Computed values

r²SCAN+U predicts that NiFeO3 (space group R3) has a phonon entropy S$_{ph}$(50 K) of 2.5 J/(mol K), a phonon entropy S$_{ph}$(100 K) of 14.0 J/(mol K), a phonon entropy S$_{ph}$(200 K) of 49.5 J/(mol K), a phonon entropy S$_{ph}$(298 K) of 83.5 J/(mol K), a phonon entropy S$_{ph}$(600 K) of 158.5 J/(mol K) and a phonon entropy S$_{ph}$(1000 K) of 219.5 J/(mol K).